Simulation summary

Calculations on monoclinic barium platinum plutonium oxide Ba<sub>2</sub>PtPuO<sub>6</sub> (space group C2/m) with r²SCAN yield an effective mass of electrons of 2.10 m_e.
Calculations on Ba2SrThTe7 (space group Imm2) with HSE yield a calculated electronic band gap of 0.51 eV.
With r2SCAN+rVV10, we obtain for tetragonal GaSiTe<sub>4</sub> (space group I-4) a reflectivity for light of wavelength 450 nm of 32 %, a reflectivity for light of wavelength 550 nm of 30 %, a reflectivity for light of wavelength 633 nm of 24 % and a reflectivity for light of wavelength 650 nm of 23 %.
Calculations on tetragonal intermetallic NbZnPt<sub>2</sub> (space group P4/mmm) with HSE yield a mean atomic volume of 15.4 Å³/atom.